| crystal | space group | system | functional | remark | result |
|---|---|---|---|---|---|
| BaTe2O6 | Cmcm | interstitial H | r2SCAN with HSE06 band edges | further charges may be stable | transition level ε(+/−) measured from the VBM 2.43 eV; transition level ε(+/−) measured down from the CBM 0.90 eV |
| 2H-tungsten ditelluride | - | vacant Te site (VTe) | r2SCAN+rVV10 with HSE06 band edges | - | acceptor ionization energy (0/−) 1.05 eV; transition level ε(0/−) measured down from the CBM 0.19 eV |
| CaMg3(CO3)4 | R32 | substitutional Li on the Ca site (LiCa) | HSE | further charges may be stable | acceptor ionization energy (0/−) 0.68 eV; transition level ε(0/−) measured down from the CBM 6.35 eV |
| Cu3GaAl2Se6 | C2 | substitutional Si on the Ga site (SiGa) | HSE | further charges may be stable | transition level ε(+/−) measured from the VBM 1.72 eV; transition level ε(+/−) measured down from the CBM 0.19 eV |
| Ag2BeSiSe4 | I-4 | vacant Ag site (VAg), 2c site (0, 0.5, 0.25) | HSE | - | acceptor ionization energy (0/−) 0.09 eV; transition level ε(0/−) measured down from the CBM 2.35 eV |
| monoclinic hafnium oxide | P21/c | substitutional Mg on the Hf site adjacent to substitutional Ti on the Hf site (MgHf–TiHf) | PBE0 | - | transition level ε(0/2−) measured from the VBM 1.76 eV; transition level ε(2−/3−) measured from the VBM 4.74 eV |
| platinum disulfide (PtS2) | R-3m | substitutional Cr on the Pt site (CrPt) | r2SCAN+rVV10 with HSE06 band edges | further charges may be stable | acceptor ionization energy (0/−) 0.23 eV; transition level ε(0/−) measured down from the CBM 1.53 eV |
| InAlN2 | I-42d | N antisite on the Al site (NAl) | HSE | - | transition level ε(2+/+) measured from the VBM 1.22 eV; transition level ε(2+/+) measured down from the CBM 1.32 eV; transition level ε(+/0) measured from the VBM 2.29 eV; donor ionization energy (+/0) 0.24 eV |
| hafnium tetraiodide (HfI4) | C2/c | vacant I site (VI), frac. coords [0.05, 0.37, 0.12], Wyckoff symbol 8f | HSE | - | transition level ε(+/0) measured from the VBM 1.91 eV; donor ionization energy (+/0) 0.96 eV; acceptor ionization energy (0/−) 2.62 eV; transition level ε(0/−) measured down from the CBM 0.24 eV |
| 2H-tungsten disulfide | P63/mmc | sulfur–tungsten divacancy (VS–VW) | r²SCAN | v_S–v_W(-3) may not be converged; at or just beyond a band edge in HSE06 | transition level ε(2−/3−) measured from the VBM 1.24 eV |
| KLaTe2 | R-3m | native Te interstitial (Te_i) | HSE | further charges may be stable | transition level ε(2+/0) measured from the VBM 0.26 eV; transition level ε(2+/0) measured down from the CBM 1.94 eV |
| alpha-alumina | - | vacant Al site adjacent to H in an interstitial position (Va_Al–H_i) | r²SCAN | the host may rearrange around v_Al–H_i(-4); v_Al–H_i(-4) may not be converged | transition level ε(2−/4−) measured from the VBM 6.40 eV |
| Mg6SeS5 | C2/m | substitutional Li on the Mg site (LiMg), Wyckoff site 4i, x = 0.26, y = 0, z = 0.75 | r2SCAN with HSE06 band edges | further charges may be stable | acceptor ionization energy (0/−) 0.52 eV; transition level ε(0/−) measured down from the CBM 3.02 eV |
| Hf2ON2 | P1 | Al on Hf's site, site 1a at 0.3 0.04 0.75 | r2SCAN with HSE06 band edges | further charges may be stable | acceptor ionization energy (0/−) 0.44 eV; transition level ε(0/−) measured down from the CBM 2.72 eV |
| Mg3ZrTi2N6 | C2/m | Ti vacancy | r2SCAN with HSE06 band edges | further charges may be stable; By its imaginary polar vibration the perfect crystal would distort at 0 K, and these numbers are for the undistorted form | transition level ε(2+/4−) measured from the VBM 0.65 eV; transition level ε(2+/4−) measured down from the CBM 0.86 eV |
| Ba2Ho(BO3)2Cl | P21/m | substitutional Si on the B site (SiB), 2e site (0.62, 0.25, 0.27) | HSE | further charges may be stable; 4f levels left out | transition level ε(+/−) measured from the VBM 4.33 eV; transition level ε(+/−) measured down from the CBM 1.49 eV |